Simulation summary

SrAl2TeO6 (space group C2/c); r²SCAN; electrons per atom (filled shells, O 2p) 5.2; band centre from the valence band top (filled shells, O 2p) -2.77 eV